Simulation summary

When InAl₃N₃As (space group P3m1) is calculated with PBEsol, the volume per atom is 14.2 A^3/atom.